Computed values

Compound	Space group	Functional	Unit-cell volume (hexagonal axes) [Å³]	Number of formula units Z	Volume per atom [Å³]
Si2GeSn	R3m	DFT-PBE	299.5	3	24.96